We ran hybrid DFT (HSE06) on Pb<sub>3</sub>Hg<sub>2</sub>S<sub>4</sub>Se (#119) and found that its cell volume V (Z = 2) is 645.5 Å³ and its volume per atom is 32.27 Å³.
We ran PET-MAD-S 1.6 (machine-learned potential) on simple cubic Bi and found that its cell volume (1 atom) is 34.45 Å³.
When zinc-blende CdS is calculated with Stillinger-Weber (force field), the unit cell volume is 198.7 Å³ and the number of formula units Z is 4.
When ZnCd<sub>5</sub>S<sub>4</sub>Te<sub>2</sub> (#156) is calculated with DFT (PBEsol), the volume of the conventional unit cell (Z = 1) is 320.9 Å³.
When GaBiSe4 (Cmmm) is calculated with SCAN+rVV10 (remark: doubtful: it relaxed to a cell whose proportions differ from the given one's by over 8%), the unit cell volume (Z = 2) is 320.9 Å³.
We ran Stillinger-Weber (force field) on HgS (#136) and found that its unit cell volume (Z = 4) is 216.8 Å³ and its volume per atom is 27.10 Å³.
We ran DFT (PBEsol) on Ag2GaBSe4 (I-4) and found that its volume of the unit cell is 342.4 Å³ and its number of formula units Z is 2.
When FeCoPd2 (Fm-3m) is calculated with DFT (PBEsol), the unit cell volume is 210.3 Å³ and the number of atoms in the cell is 16.
We ran PW91 on CrNaSe<sub>2</sub> (#166) and found that its cell volume (hexagonal axes, 12 atoms) is 252.5 Å³ and its volume per atom is 21.04 Å³.
We ran DFT (r2SCAN) on Ba<sub>3</sub>Te<sub>2</sub>O<sub>9</sub> (#194) and found that its cell volume is 429.2 Å³ and its number of formula units Z is 2.
When ScAg<sub>3</sub>Cl<sub>6</sub> (#148) is calculated with DFT (r2SCAN), the unit cell volume (hexagonal axes, Z = 3) is 708.9 Å³.
When Cu<sub>3</sub>Pt<sub>5</sub> (#65) is calculated with HSE12s, the unit cell volume (Z = 2) is 224.8 Å³.